Calculations on hexagonal GdGa₂ intermetallic (space group P6/mmm) with GGA-PBEsol yield a cell volume (3 atoms) of 61.86 Å³.

Calculations on tetragonal HfPt₂Cu intermetallic (space group I4/mmm) with r²SCAN yield a cell volume V of 123.6 Å³ and a number of atoms in the cell of 8.